Computed values

Compound	Space group	Method	Remark	Result
CsCeSiSe₄	#19	r2SCAN+rVV10	-	formation energy -1.49 eV/atom
Zr₃Zn₄Si₂	#189	PET-OMAD-S (machine-learned potential)	without LO-TO splitting	highest Γ-point phonon frequency 351 cm-1
MgMnPd₂	#123	r2SCAN	-	d ln μ/d ln V of the magnetic moment μ 0.17; B 121 GPa
ScNi₃Cu₂	#191	r2SCAN	-	Re(ε) at 633 nm -9.7; optical dielectric constant (imaginary part, 633 nm) 17